Simulation summary

Compound; Space group; Method; Result
Ag2ZnIn2S5; Cm; r²SCAN; "shear modulus 18.2 GPa; Young's modulus 49.8 GPa; Poisson ratio 0.37; density 4.75 g/cm³; hydrostatic bulk modulus 61.9 GPa; universal anisotropy index 1.2"
InGa3N4; P-43m; r²SCAN; "shear modulus 91.9 GPa; Young's modulus 235 GPa; Poisson ratio 0.28; density 6.39 g/cm³; hydrostatic bulk modulus 179 GPa; universal anisotropy index 1.0"
CaScPd2; P4/mmm; r²SCAN; "shear modulus 31.4 GPa; Young's modulus 83.2 GPa; Poisson ratio 0.33; density 6.27 g/cm³; hydrostatic bulk modulus 79.3 GPa; universal anisotropy index 0.04"
Ag3TaSe3S; R3m; r2SCAN+rVV10; "shear modulus 9.9 GPa; Young's modulus 26.1 GPa; Poisson ratio 0.32; density 5.63 g/cm³; hydrostatic bulk modulus 24.3 GPa; universal anisotropy index 2.0"
NiPdGe; Pnma; r²SCAN; "shear modulus 49 GPa; Young's modulus 134 GPa"
Sr8Mn3RuO16; I4/mmm; r2SCAN+U; "shear modulus 76.3 GPa; Young's modulus 192 GPa; Poisson ratio 0.26; density 5.47 g/cm³; hydrostatic bulk modulus 133 GPa; universal anisotropy index 0.04"
CoAu3Al6; P3m1; r²SCAN; "shear modulus 55.8 GPa; Young's modulus 146 GPa; Poisson ratio 0.31; density 8.28 g/cm³; hydrostatic bulk modulus 129 GPa; universal anisotropy index 0.61"
Ti4CO; I4_1md; r²SCAN; "shear modulus 107 GPa; Young's modulus 271 GPa; Poisson ratio 0.27; density 4.82 g/cm³; hydrostatic bulk modulus 196 GPa; universal anisotropy index 1.5"
LaYIr4Si4; P4/mmm; r²SCAN; "shear modulus 110 GPa; Young's modulus 271 GPa; Poisson ratio 0.23; density 10.8 g/cm³; hydrostatic bulk modulus 163 GPa; universal anisotropy index 0.27"
CrOs2Ir4; P6_3/mmc; r²SCAN; "shear modulus 204 GPa; Young's modulus 507 GPa"
Sc3GaO; Pm-3m; r²SCAN; "shear modulus 74 GPa; Young's modulus 182 GPa"
L12 Mn3Rh; Pm-3m; r²SCAN; "shear modulus 78.3 GPa; Young's modulus 195 GPa; Poisson ratio 0.24; density 7.91 g/cm³; hydrostatic bulk modulus 127 GPa; universal anisotropy index 1.1"